Simulation summary

MnNi$_{2}$P (space group Pnma, orthorhombic) / r2SCAN meta-GGA / unit cell volume: 188.2 Å³ / number of atoms in the cell: 16
YHfC$_{4}$ (space group Pmmm, orthorhombic) / PET-OMat-S (machine-learned potential) / unit cell volume: 62.81 Å³ / number of formula units Z: 1
Mg$_{2}$Ni$_{2}$Ge (space group Immm, orthorhombic) / r2SCAN meta-GGA / unit cell volume (Z = 2): 151.0 Å³ / volume per atom: 15.10 Å³
LiBiO3 (space group R-3c) / SevenNet-l3i5 (machine-learned potential) / unit cell volume (hexagonal axes, Z = 6): 377.2 Å³
NaLi2Mg2Hf4B10 (space group P3m1) / r2SCAN meta-GGA / unit cell volume (Z = 1): 240.9 Å³
CdIn2Se4 (space group I-42m) / r²SCAN+rVV10 / unit cell volume: 397.2 Å³ / number of atoms in the cell: 14 / volume per atom: 28.37 Å³
Tl$_{2}$IBr (space group Fm$\bar{3}$m, cubic) / HSE06+D3 / unit cell volume: 528.6 Å³ / number of formula units Z: 4
CdSc$_{3}$N (space group Pm$\bar{3}$m, cubic) / r2SCAN meta-GGA / unit cell volume: 88.39 Å³ / number of formula units Z: 1